Calculated properties

GGA-PBEsol run on CaMg₂Sb₂ in P-3m1, trigonal finished: calculated band gap = 0.68 eV
r²SCAN run on Rb2AlHF4 in P4/mmm finished: calculated band gap = 5.83 eV